DFT results

Within r²SCAN, Zr2FeCo3 intermetallic in No. 166 is found to have a calculated bandgap of 0.0 eV. Within HSE, cadmium aluminum tin antimonide (CdAl2SnSb4) in No. 82 is found to have a calculated bandgap of 0.7 eV. Within r2SCANh, Bi2I4O13 in P212121 (on the r2SCAN structure) is found to have a calculated bandgap of 4.3 eV. The (11-20) surface of tantalum nickel silicide (TaNiSi) in No. 166 (5.8 Å slab) was studied in HSE, where its calculated bandgap equals 0.0 eV. Within r²SCAN, Ti2MnCo9 in R3m is found to have a calculated bandgap of 0.0 eV. ordered Mo0.5W0.5C in No. 187 (lattice parameters set to NbMoC2 values) was studied in DFT-LDA, where its calculated bandgap equals 0.0 eV. As measured, unstrained Mo0.5W0.5C (hexagonal, P-6m2) has a band gap of 0 eV (a metal, no gap). Zr2Se2S in No. 15 was studied in HSE, where its calculated bandgap equals 0.0 eV. Within HSE, cesium potassium molybdenum selenide (CsKMoSe4) in No. 11 is found to have a calculated bandgap of 1.8 eV. KAl3GeAs2 in No. 40 was studied in HSE, where its calculated bandgap equals 0.6 eV. Within HSE, gold indium tin antimonide (Au4InSn2Sb) in No. 139 is found to have a calculated bandgap of 0.0 eV. strontium vanadium tungsten nitride (Sr32V7WN32) in No. 1 was studied in r²SCAN, where its calculated bandgap equals 0.4 eV. LiGaSiO4 in No. 33 was studied in HSE, where its calculated bandgap equals 6.2 eV. A random substitutional alloy of C0.967Sn0.033 in No. 227 was studied in HSE, where its calculated bandgap equals 3.6 eV. Within HSE, La2(C4O4)(SO4)2·4H2O in No. 14 is found to have a calculated bandgap of 4.5 eV. Within HSE, Suzuki-type Li6MgBr8 in Fm-3m is found to have a calculated bandgap of 6.0 eV. francium lutetium telluride (FrLuTe2) in No. 194 was studied in rVV10, where its calculated bandgap equals 1.3 eV.